Crystal	Symmetry	Functional	Result
Sr3TiV2O9	C2, No. 5	r2SCAN+U	electron effective mass mn* (density of states) 2.2 mₑ; CB effective density of states at 300 K 8e+19 cm^-3; gap to the next-higher conduction band in the same spin channel 0.55 eV; effective hole mass 2.9 mₑ; density-of-states mass md* for holes 4.3 mₑ; effective density of states at the valence band edge at 300 K 2.2e+20 cm^-3
RbPSe3	P3121, No. 152	r2SCAN+rVV10	energy above the ground-state hull 0.0 meV/atom; E_coh 3.14 eV/atom; theoretical density 3.95 g cm⁻³